First-principles data

Calculations on the 2p core orbital of silicon in hexagonal Zr3Cu4Si2 (P-62m) (reference: silicon, in space group 227) with r2SCAN yield a binding energy EB (EF = 0) of 98.30 eV, a chemical shift of the core level of -0.49 eV, an initial-state CLS of -0.18 eV and a BE shift due to core-hole screening of -0.30 eV.
With r2SCAN, we obtain for the 1s core orbital of carbon in 211 MAX phase Nb2AlC (reference: graphite, in space group 194) a binding energy EB (EF = 0) of 282.87 eV, a chemical shift of the core level of -1.53 eV, an initial-state CLS of -0.35 eV and a BE shift due to core-hole screening of -1.17 eV.